Calculated properties

formula; symmetry; system; method; computed Eg [eV]; observed
rock-salt cadmium monosulfide; Fm-3m; -1% biaxial strain in the (001) plane; HSE06 hybrid DFT; 0.89; unstrained CdS (phase not stated): band gap 2.4 eV (bulk macrocrystals)
BiScTe3; R3m; -; HSE06 hybrid DFT; 1.36; -
CrLi2NaO4; I-42m; -; GGA-PBEsol; 0.00; -
Zr4N4At3Br; Fmm2; -; HSE06+D3(BJ); 1.66; -
C2InPTa4; P-6m2; -; HSEsol; 0.00; -
TiMn3Co8Si4; Pm-3m; -; r2SCAN meta-GGA; 0.00; -
GeNa2Se4Zr; P2/m; -; HSE06 hybrid DFT; 0.73; -
Rb2TaCl4F2; C2/m; -; HSE06 hybrid DFT; 2.48; -